Calculated properties

r2SCAN gives InSn4Bi [No. 12] a 46 component of the elastic stiffness tensor in Voigt notation of 4.7 GPa. r2SCAN gives Ta11W [No. 65] a 44 component of the elastic stiffness tensor in Voigt notation of 73.6 GPa, a 55 component of the elastic stiffness tensor in Voigt notation of 73.0 GPa and a 66 component of the elastic stiffness tensor in Voigt notation of 60.9 GPa. r2SCAN gives PtSeCl [No. 131] a 11 component of the elastic stiffness tensor in Voigt notation of 74.1 GPa, a 12 component of the elastic stiffness tensor in Voigt notation of 11.8 GPa, a 13 component of the elastic stiffness tensor in Voigt notation of 13.9 GPa, a 33 component of the elastic stiffness tensor in Voigt notation of 110 GPa, a 44 component of the elastic stiffness tensor in Voigt notation of 13.7 GPa and a 66 component of the elastic stiffness tensor in Voigt notation of 9.5 GPa. r2SCAN predicts that La2CuInS5 [Cmc21] has a 11 component of the elastic stiffness tensor in Voigt notation of 150 GPa, a 12 component of the elastic stiffness tensor in Voigt notation of 60.5 GPa, a 13 component of the elastic stiffness tensor in Voigt notation of 52.8 GPa, a 22 component of the elastic stiffness tensor in Voigt notation of 153 GPa, a 23 component of the elastic stiffness tensor in Voigt notation of 55.6 GPa and a 33 component of the elastic stiffness tensor in Voigt notation of 122 GPa. r²SCAN+rVV10 predicts that C2H8Co3O10S2 [No. 14] has a 11 component of the elastic stiffness tensor in Voigt notation of 70.9 GPa, a 12 component of the elastic stiffness tensor in Voigt notation of 25.9 GPa, a 13 component of the elastic stiffness tensor in Voigt notation of 38.8 GPa, a 22 component of the elastic stiffness tensor in Voigt notation of 74.7 GPa, a 23 component of the elastic stiffness tensor in Voigt notation of 38.1 GPa and a 33 component of the elastic stiffness tensor in Voigt notation of 97.0 GPa. r²SCAN+U predicts that CaV2(PO4)3 [No. 5] has a 46 component of the elastic stiffness tensor in Voigt notation of -0.7 GPa. r2SCAN gives Y2RuIrIn [No. 44] a 11 component of the elastic stiffness tensor in Voigt notation of 176 GPa, a 12 component of the elastic stiffness tensor in Voigt notation of 88.1 GPa, a 13 component of the elastic stiffness tensor in Voigt notation of 102 GPa, a 22 component of the elastic stiffness tensor in Voigt notation of 163 GPa, a 23 component of the elastic stiffness tensor in Voigt notation of 55.7 GPa and a 33 component of the elastic stiffness tensor in Voigt notation of 213 GPa. r2SCAN gives CsNa2Be6(BO3)5 [No. 5] a 11 component of the elastic stiffness tensor in Voigt notation of 196 GPa, a 12 component of the elastic stiffness tensor in Voigt notation of 44.0 GPa, a 13 component of the elastic stiffness tensor in Voigt notation of 73.3 GPa, a 22 component of the elastic stiffness tensor in Voigt notation of 214 GPa, a 23 component of the elastic stiffness tensor in Voigt notation of 62.5 GPa and a 33 component of the elastic stiffness tensor in Voigt notation of 219 GPa. r²SCAN+U gives BiNi2O4 [No. 227] a 11 component of the elastic stiffness tensor in Voigt notation of 189 GPa, a 12 component of the elastic stiffness tensor in Voigt notation of 143 GPa and a 44 component of the elastic stiffness tensor in Voigt notation of 37.4 GPa. r2SCAN gives Rh5B4 [No. 194] a 11 component of the elastic stiffness tensor in Voigt notation of 393 GPa, a 12 component of the elastic stiffness tensor in Voigt notation of 220 GPa, a 13 component of the elastic stiffness tensor in Voigt notation of 235 GPa, a 33 component of the elastic stiffness tensor in Voigt notation of 289 GPa and a 44 component of the elastic stiffness tensor in Voigt notation of 149 GPa. r2SCAN gives Cu2GaAlSe4 [No. 82] a 16 component of the elastic stiffness tensor in Voigt notation of -0.2 GPa. r²SCAN+U predicts that MnPO4 [No. 2] has a 45 component of the elastic stiffness tensor in Voigt notation of -24.0 GPa, a 46 component of the elastic stiffness tensor in Voigt notation of -2.9 GPa and a 56 component of the elastic stiffness tensor in Voigt notation of -2.6 GPa. r2SCAN gives Ag3(PO4)2 [No. 2] a 45 component of the elastic stiffness tensor in Voigt notation of -1.0 GPa, a 46 component of the elastic stiffness tensor in Voigt notation of 2.3 GPa and a 56 component of the elastic stiffness tensor in Voigt notation of -6.9 GPa. r²SCAN and HSE06 gives Y3MnAlS7 [P63] a 11 component of the elastic stiffness tensor in Voigt notation of 112 GPa, a 12 component of the elastic stiffness tensor in Voigt notation of 34.0 GPa, a 13 component of the elastic stiffness tensor in Voigt notation of 43.0 GPa, a 33 component of the elastic stiffness tensor in Voigt notation of 103 GPa and a 44 component of the elastic stiffness tensor in Voigt notation of 41.9 GPa. r2SCAN predicts that La2Pd6Cu [No. 12] has a 46 component of the elastic stiffness tensor in Voigt notation of -1.8 GPa. r²SCAN+rVV10 predicts that C7H7N2NdO8 [P-1] has a 11 component of the elastic stiffness tensor in Voigt notation of 39.1 GPa, a 12 component of the elastic stiffness tensor in Voigt notation of 26.7 GPa, a 13 component of the elastic stiffness tensor in Voigt notation of 23.7 GPa, a 22 component of the elastic stiffness tensor in Voigt notation of 57.9 GPa, a 23 component of the elastic stiffness tensor in Voigt notation of 25.9 GPa and a 33 component of the elastic stiffness tensor in Voigt notation of 73.0 GPa. r²SCAN+rVV10 predicts that RbKFe2S4 [C2] has a 46 component of the elastic stiffness tensor in Voigt notation of -2.7 GPa. r2SCAN gives Lu2ZnS4 [No. 62] a 44 component of the elastic stiffness tensor in Voigt notation of 35.7 GPa, a 55 component of the elastic stiffness tensor in Voigt notation of 35.3 GPa and a 66 component of the elastic stiffness tensor in Voigt notation of 32.8 GPa. r2SCAN predicts that La3Ni4In2 [C2/m] has a 44 component of the elastic stiffness tensor in Voigt notation of 36.3 GPa, a 55 component of the elastic stiffness tensor in Voigt notation of 29.3 GPa, a 66 component of the elastic stiffness tensor in Voigt notation of 18.6 GPa, a 15 component of the elastic stiffness tensor in Voigt notation of -8.5 GPa, a 25 component of the elastic stiffness tensor in Voigt notation of -1.4 GPa and a 35 component of the elastic stiffness tensor in Voigt notation of 11.2 GPa. r2SCAN predicts that Y5Mg [No. 8] has a 46 component of the elastic stiffness tensor in Voigt notation of 0.0 GPa. r2SCAN predicts that Sc8MgZr2 [No. 12] has a 46 component of the elastic stiffness tensor in Voigt notation of -0.8 GPa. r2SCAN predicts that LaB5O9 [P21/c] has a 11 component of the elastic stiffness tensor in Voigt notation of 256 GPa, a 12 component of the elastic stiffness tensor in Voigt notation of 65.2 GPa, a 13 component of the elastic stiffness tensor in Voigt notation of 39.9 GPa, a 22 component of the elastic stiffness tensor in Voigt notation of 150 GPa, a 23 component of the elastic stiffness tensor in Voigt notation of 56.6 GPa and a 33 component of the elastic stiffness tensor in Voigt notation of 158 GPa. r²SCAN+U predicts that Ba2CaV2Si4O14 [No. 1] has a 24 component of the elastic stiffness tensor in Voigt notation of -10.5 GPa, a 25 component of the elastic stiffness tensor in Voigt notation of 5.4 GPa, a 26 component of the elastic stiffness tensor in Voigt notation of 4.1 GPa, a 34 component of the elastic stiffness tensor in Voigt notation of 4.3 GPa, a 35 component of the elastic stiffness tensor in Voigt notation of 6.4 GPa and a 36 component of the elastic stiffness tensor in Voigt notation of 3.0 GPa. r2SCAN predicts that Sc4SiSeS2 [P2/m] has a 46 component of the elastic stiffness tensor in Voigt notation of 19.1 GPa.